LaAl(PO4)2 in P-3, at 300 K | r2SCAN meta-GGA | frequency at 50% cumulative lattice thermal conductivity: 147 1/cm | frequency at 90% cumulative lattice thermal conductivity: 438 1/cm
Mg3MnO4 in Pmmm, No. 47, at 300 K | r²SCAN+U | frequency at 50% cumulative lattice thermal conductivity: 95 1/cm | frequency at 90% cumulative lattice thermal conductivity: 314 1/cm
K2CoSe2 in Ibam, at 300 K | r²SCAN+rVV10 | frequency at 50% cumulative lattice thermal conductivity: 34 1/cm | frequency at 90% cumulative lattice thermal conductivity: 86 1/cm
tavorite-type lithium iron fluorosulphate, at 300 K | r²SCAN+U | frequency at 50% cumulative lattice thermal conductivity: 58 1/cm
Sr6YMn(BO3)6 in P-1, No. 2, at 600 K | r²SCAN+U | frequency at 50% cumulative lattice thermal conductivity: 57 1/cm | frequency at 90% cumulative lattice thermal conductivity: 176 1/cm
stannite-type CCoTS, at 300 K | r2SCAN meta-GGA | frequency at 50% cumulative lattice thermal conductivity: 42 1/cm | frequency at 90% cumulative lattice thermal conductivity: 76 1/cm
K2ZnSiSe4 in Fddd, at 300 K | r²SCAN+rVV10 | frequency at 50% cumulative lattice thermal conductivity: 37 1/cm | frequency at 90% cumulative lattice thermal conductivity: 144 1/cm
InGa7O12 in P-1, at 300 K | r2SCAN meta-GGA | frequency at 50% cumulative lattice thermal conductivity: 62 1/cm | frequency at 90% cumulative lattice thermal conductivity: 170 1/cm